Calculated properties

Formula & Symmetry & Functional & Remark & Result \\
\hline
ordered PbS0.4Se0.6 & R3m & hybrid DFT (HSE06) & - & conventional cell volume (hexagonal axes, 30 atoms) 1113 Å³ \\
MnPd2Pt9 & P4/mmm & DFT-PBEsol & - & unit cell volume 177.0 Å³; number of atoms in the cell 12 \\
Tl2CdSnSe4 & I-42m & MS2 & - & unit-cell volume (16 atoms) 447.7 Å³ \\
TlAg7Al8S16 & I-4 & DFT (r2SCAN) & - & unit cell volume 1396 Å³; number of atoms in the cell 64; volume per atom 21.81 Å³ \\
MgLa2HfO6 & R-3 & PET-OMAD-S+D3(BJ) (machine-learned potential) & - & cell volume V (hexagonal axes) 385.2 Å³; number of atoms in the cell 30; volume per atom 12.84 Å³ \\
Na2ScO6I & R-3 & SOGGA & - & cell volume (hexagonal axes) 349.8 Å³; number of formula units Z 3 \\
AgI3 & R-3m & DFT (r2SCAN) & - & cell volume (hexagonal axes, 12 atoms) 477.8 Å³ \\
ordered Mo0.25W0.75 & Fm-3m & DFT-PBE & - & unit cell volume (16 atoms) 257.0 Å³; volume per atom 16.06 Å³ \\
Li2Pb2Mg2O5 & P-3m1 & DFT-PBE & - & cell volume V (Z = 1) 134.2 Å³; volume per atom 12.20 Å³ \\
Ga3SbAs2 & I-4m2 & PET-OMat-S (machine-learned potential) & - & unit cell volume 310.0 Å³; number of atoms in the cell 12 \\
PbSO & P2_12_12 & MACE-MPA-0 (machine-learned potential) & doubtful: it relaxed to a cell whose proportions differ from the given one's by over 8% & cell volume V 274.5 Å³; number of formula units Z 4 \\
V6BiSb3 & R3m & DFT (LDA) & - & unit cell volume (hexagonal axes) 516.3 Å³; number of atoms in the cell 30 \\
LiSiGeAs3 & Cc & DFT (r2SCAN) & - & unit cell volume (Z = 4) 533.7 Å³ \\
Ra2PrInSe5 & Cmc2_1 & r2SCAN+rVV10 & - & unit cell volume (Z = 4) 1159 Å³ \\
Mg2RuIn & Cmcm & DFT (r2SCAN) & - & conventional cell volume 308.8 Å³; number of formula units Z 4; volume per atom 19.30 Å³ \\
Al3PAs2 & I-4m2 & SG4 & - & volume of the unit cell (12 atoms) 262.6 Å³; volume per atom 21.88 Å³ \\